First-principles data

In5AlSb3As3 (P3m1, trigonal); DFT (r2SCAN); volume of the conventional unit cell: 370.5 Å³; number of atoms in the cell: 12